Calculated properties

monoclinic K<sub>2</sub>CdZn<sub>2</sub>S<sub>4</sub> [#12] by r2SCAN meta-GGA -> hole mass (along b) 0.43 m_e, hole mass (along c) 1.7 m_e, hole mass (normal to the bc plane) 21 m_e
triclinic Fe<sub>14</sub>O<sub>15</sub> [#2] by r²SCAN+U -> hole mass (at 25° from [111]) 48 m_e
monoclinic Ca<sub>3</sub>MgBr<sub>2</sub>Cl<sub>6</sub> [#12] by r²SCAN+rVV10 -> hole mass (at 31° from [101]) 2.0 m_e, hole mass (at 11° from [10−1]) 3.9 m_e, hole mass (along b) 7.7 m_e
monoclinic Pb<sub>2</sub>(C<sub>2</sub>O<sub>4</sub>)Cl<sub>2</sub> [#12] by r2SCAN meta-GGA -> hole mass (along b) 1.5 m_e, hole mass (at 2° from a) 2.7 m_e, hole mass (at 2° from the normal to the ab plane) 6.3 m_e
Cm4TiO4Se4 [C2/m] by r2SCAN meta-GGA -> hole mass (along b) 0.44 m_e, hole mass (at 3° from a) 1.5 m_e, hole mass (at 3° from the normal to the ab plane) 18 m_e
monoclinic K<sub>2</sub>CdPu<sub>3</sub>O<sub>12</sub> [#13] by r2SCAN meta-GGA -> hole mass (at 21° from the normal to the bc plane) 20 m_e
Bi6Cr2O15 [Ccc2] by r2SCAN meta-GGA -> hole mass (along a) 7.0 m_e, hole mass (along c) 14 m_e, hole mass (along b) 29 m_e
Lu2NiTiO6 [R-3] by r²SCAN+U -> hole mass (in the ab plane) 2.6 m_e, hole mass (along c) 2.5 m_e
orthorhombic La(OH)<sub>2</sub>Cl [#62] by r2SCAN meta-GGA -> hole mass (along c) 1.8 m_e, hole mass (along b) 2.1 m_e, hole mass (along a) 2.3 m_e
monoclinic C<sub>15</sub>H<sub>12</sub>Br<sub>2</sub>O [#9] by r²SCAN+rVV10 -> hole mass (at 11° from the normal to the bc plane) 8.9 m_e, hole mass (along b) 11 m_e
orthorhombic K<sub>2</sub>ZrTeS<sub>2</sub> [#63] by r²SCAN+rVV10 -> hole mass (along b) 0.44 m_e, hole mass (along c) 0.92 m_e, hole mass (along a) 4.6 m_e
Gd-211 (BaGd<sub>2</sub>CuO<sub>5</sub>) by r2SCAN meta-GGA -> hole mass (along b) 2.5 m_e, hole mass (along a) 5.3 m_e
tetragonal Cs<sub>2</sub>(N<sub>3</sub>)Br [#127] by r²SCAN+rVV10 -> hole mass (in the ab plane) 2.5 m_e
Ba4RhSbO8 [Cmmm] by r2SCAN meta-GGA -> hole mass (along a) 2.5 m_e, hole mass (along c) 3.4 m_e, hole mass (along b) 4.0 m_e
trigonal PbDyAgCl<sub>6</sub> [#163] by r²SCAN+rVV10 -> hole mass (in the ab plane) 2.0 m_e, hole mass (along c) 2.3 m_e
tetragonal La<sub>2</sub>HfN<sub>2</sub>Se<sub>2</sub> [#139] by r2SCAN meta-GGA -> hole mass (in the ab plane) 0.35 m_e, hole mass (along c) 1.5 m_e
In2ZrBr2Cl4 [C2/m] by r²SCAN+rVV10 -> hole mass (along b) 0.60 m_e, hole mass (at 13° from c) 0.93 m_e, hole mass (at 13° from the normal to the bc plane) 1.4 m_e
MgAm2VO6 [C2/m] by r²SCAN+U -> hole mass (at 25° from the normal to the ab plane) 3.2 m_e, hole mass (at 5° from [10−1]) 6.6 m_e, hole mass (along b) 7.5 m_e
SrCuPS4 [I-4] by r²SCAN+rVV10 -> hole mass (in the ab plane) 5.7 m_e, hole mass (along c) 3.1 m_e
trigonal NaCaLaCl<sub>6</sub> [#163] by r²SCAN+rVV10 -> hole mass (in the ab plane) 7.4 m_e, hole mass (along c) 1.2 m_e
monoclinic CaZn(SO<sub>4</sub>)<sub>2</sub> [#12] by r2SCAN meta-GGA -> hole mass (along b) 1.7 m_e, hole mass (at 17° from [10−1]) 2.5 m_e, hole mass (at 23° from the normal to the ab plane) 11 m_e
orthorhombic Ba<sub>2</sub>SmInTe<sub>5</sub> [#36] by r²SCAN+rVV10 -> hole mass (along b) 0.36 m_e, hole mass (along a) 1.5 m_e, hole mass (along c) 2.0 m_e
monoclinic K<sub>2</sub>TbDyTe<sub>4</sub> [#10] by r²SCAN+rVV10 -> hole mass (along a) 0.37 m_e, hole mass (along b) 0.37 m_e, hole mass (normal to the ab plane) 2.2 m_e
monoclinic MgSb<sub>4</sub>Se<sub>7</sub> [#12] by r²SCAN+rVV10 -> hole mass (along b) 0.27 m_e, hole mass (at 3° from a) 0.62 m_e, hole mass (at 3° from the normal to the ab plane) 0.80 m_e
K3La2PrS6 [C2/m] by r²SCAN+rVV10 -> hole mass (along b) 1.1 m_e, hole mass (at 23° from [101]) 1.2 m_e, hole mass (at 18° from [10−1]) 3.7 m_e
tetragonal KPb<sub>2</sub>Br<sub>5</sub> [#140] by r²SCAN+rVV10 -> hole mass (in the ab plane) 2.1 m_e, hole mass (along c) 2.5 m_e
monoclinic LaP<sub>2</sub> [#14] by r2SCAN meta-GGA -> hole mass (along b) 0.32 m_e, hole mass (at 26° from [101]) 0.42 m_e, hole mass (at 21° from [10−1]) 2.6 m_e
C14H20ClIrN2S [P-1] by r²SCAN+rVV10 -> hole mass (at 2° from a) 3.6 m_e, hole mass (at 5° from the normal to the ab plane) 21 m_e
triclinic C<sub>8</sub>H<sub>12</sub>O<sub>4</sub> [#2] by r²SCAN+rVV10 -> hole mass (at 10° from a) 6.7 m_e, hole mass (at 3° from c) 14 m_e
PtSeO3 [C2/m] by r²SCAN+rVV10 -> hole mass (along a) 0.56 m_e, hole mass (along b) 2.6 m_e, hole mass (normal to the ab plane) 23 m_e